First-principles data

Mn6CrO7 in I-4m2 by r²SCAN => unit cell volume (28 atoms) 353.9 Å³
BaAgCu2 in R-3m by vdW-DF-C09 => cell volume (hexagonal axes, Z = 3) 272.3 Å³
La2Y4Li5Cu in I4/mmm by r²SCAN => unit cell volume (Z = 2) 622.7 Å³
Cu2CdSnSSe3 in Cm by optPBE-vdW => unit cell volume 398.5 Å³, number of atoms in the cell 16, volume per atom 24.90 Å³
Ca3SnTe4 in Cmmm by HSE06 => unit cell volume 523.5 Å³, number of formula units Z 2
In2Se2S in Cc by PBEsol => volume of the conventional unit cell 558.0 Å³, number of atoms in the cell 20
Zn2SSe in R3m by optB88-vdW => cell volume (hexagonal axes) 265.9 Å³, number of formula units Z 3
Y3Ni3Cd2N2 in R-3m by r²SCAN => cell volume V (hexagonal axes, Z = 6) 1001 Å³